Sr3Sc2O6(001) [I4/mmm] / band alignment (HSE06, as a correction to r²SCAN+rVV10) (remark: about 0.5 eV more on a face of like energy) / lower of the HSE06 electron and hole injection barriers from InP: -0.16 eV / VBO for holes coming from InP (HSE06, most stable face): -0.16 eV